- CaAu5/SiGe(100) contact: r2SCAN with HSE06 band edges (remark: this method failed its lab check) electron barrier 0.51 eV, hole barrier 0.52 eV
- C2H3MnN9O [#14]: r2SCAN+rVV10 shifted to the HSE06 gap onset of direct absorption at 1 per μm 4.56 eV, theoretical onset above band gap 0.07 eV, onset of direct absorption at 10 per μm 5.19 eV, direct absorption at 589 nm 0.00 per μm, efficiency of an ideal solar cell 0.5 μm thick by direct absorption 0.0 %